Computed values

According to PBEsol + spin-orbit coupling, LaPtGe2 in Cmcm has an a-axis plasma energy of 4.6 eV, a Drude plasma frequency along b of 2.6 eV and a plasma frequency ωp along c of 4.4 eV.

According to r²SCAN, Nb3 Ni11 Sb2 Tl1 in P4/mmm has a bulk modulus B0 of 85 GPa.

At the r²SCAN level, the monoclinic Pt3Si (1 1 0) surface (terminated by Pt2Si over Pt) shows a mean of the two principal surface stresses (tension positive) of 3.9 N/m.

At the r2SCAN+U level, Ba1 O4 Pu1 in Pbcm shows a dNN(Pu–O) of 1.85 Å and a dNN(Ba–O) of 2.72 Å.

According to HSE06+D3, K (elemental potassium) in Im-3m has a C33 of 5.0 GPa, a C44 of 3.3 GPa and a C66 of 3.3 GPa. Experiment gives it a C44 of 1.88 GPa (bcc, single crystal, 295 K, adiabatic).

According to r2SCAN+rVV10 with HSE06 band edges, the single-layer SnSe/Mg(0001) interface (remark: this method failed a lab check: a barrier's change between two contacts, against spectra) has an n-type SBH of 0.465 eV and a p-type SBH of 1.08 eV.

At the HSE level, O7 P2 V1 Zn1 in P-1 shows a theoretical bandgap of 2.62 eV.

According to r²SCAN, Rh3 Ru1 in Cmmm has a ΔEf of 0.03 eV atom⁻¹.